Simulation summary

crystal, space group, functional, magnetic moment [μB/formula unit]
monoclinic Sc5Ge4Se14, C2/m, r²SCAN+rVV10, 0.00